First-principles data

trigonal ordered PbI0.75Br1.25 (P3m1) was studied in r²SCAN+rVV10, where its band centre from the valence band top (filled shells, Br 4p) equals -1.84 eV.
Within DFT (r2SCAN), monoclinic SnPt6Sr2Si (C2/m) is found to have a mean Bader basin volume (Sr) of 19.0 Å³, a mean Bader basin volume (Pt) of 24.7 Å³, a mean Bader basin volume (Sn) of 19.8 Å³ and a mean Bader basin volume (Si) of 9.9 Å³.